{"formula": "Hf6PtIn2", "sg": "#189", "xc": "r2SCAN", "states at the Fermi level [per eV per atom]": 0.72}
{"formula": "monoclinic ZrO2", "sg": "P21/c", "case": "C on O's site next to interstitial H", "xc": "HSE06", "metastable transition level above valence band (+1/0) [eV]": 3.33, "metastable transition level below conduction band (+1/0) [eV]": 1.87, "metastable transition level above valence band (0/-1) [eV]": 2.49, "metastable transition level below conduction band (0/-1) [eV]": 2.71, "metastable transition level above valence band (-2/-3) [eV]": 2.98, "metastable transition level below conduction band (-2/-3) [eV]": 2.23}